{"formula": "rhombohedral Cu2ZrCl6", "sg": "R-3", "xc": "r2SCAN+rVV10", "unit cell volume (hexagonal axes, 27 atoms) [Å³]": 609.1}
{"formula": "rhombohedral PtAg2F", "sg": "R3m", "xc": "DFT (r2SCAN)", "cell volume (hexagonal axes, Z = 3) [Å³]": 175.6}